First-principles data

formula, space group, system, theory, remark, ΔEf [eV per atom], experiment
orthorhombic V3AsN, No. 63, -, GGA-PBE, -, -0.76, -
LiGdCuI5, I-4, -, r²SCAN, -, -1.14, -
tetragonal P, No. 139, -, optB86b-vdW, -, 0.10, "P (red): formation enthalpy = -18 kJ/mol, or -0.187 eV/atom (298 K, relative to white phosphorus)"
tetragonal CuAlBr4, No. 112, -, r2SCAN+rVV10, -, -0.96, -
tetragonal CoCu, No. 129, "superlattice, 2/2 stacking", PET-OMat-S (machine-learned potential), -, 0.08, -
WI2F6, C2/m, -, optB86b-vdW, -, -2.13, -
RbScF4, P4/mmm, -, r²SCAN, -, -3.84, -
rhombohedral ThUOs2, No. 166, -, GGA-PBE, -, -0.19, -
cubic RbPdCrF6, No. 216, -, HSE, -, -2.47, -
orthorhombic BaFe2O4, No. 36, -, r2SCAN+U, -, -2.17, -
monoclinic KRh2SbTe3, No. 6, -, r²SCAN, -, -0.50, -
cubic HoTl, No. 221, -, r²SCAN, -, -0.43, -
K2TiH6, Fm-3m, -, r²SCAN, -, -0.11, -
tetragonal UHfC2, No. 141, -, r²SCAN, -, -0.63, -
cubic LiMoGa2, No. 225, without spin polarization, r²SCAN, -, 0.06, -
orthorhombic AcNiSn3, No. 65, -, r²SCAN, -, -0.55, -
hexagonal LiIn3, No. 194, -, r²SCAN, -, -0.18, -
orthorhombic SrBiO2Cl, No. 65, -, r2SCAN+rVV10, -, -2.26, -
tetragonal Ag2PdF4, No. 123, -, r2SCAN+rVV10, -, -1.25, -
Li4AgO3, P-4m2, -, r²SCAN, -, -1.51, -
monoclinic ScGaO3, No. 12, -, r²SCAN, doubtful: it includes the strain energy of another functional's geometry, -3.00, -
tetragonal KLiTe, No. 129, -, r²SCAN, -, -1.27, -
rhombohedral Zr2Fe3Si, No. 166, -, GGA-PBE, -, -0.53, -
orthorhombic CeNiCu, No. 62, -, r²SCAN, -, -0.22, -